* monoclinic CuNi₄ (C2/m): r²SCAN volume of the unit cell 106.8 Å³, number of atoms in the cell 10